Computed values

Sc4MgCu in P4/mmm
functional: r²SCAN
shear modulus: 35.5 GPa
Young's modulus: 88.9 GPa
Poisson ratio: 0.25
density: 3.39 g/cm³
hydrostatic bulk modulus: 59.5 GPa
universal anisotropy index: 0.90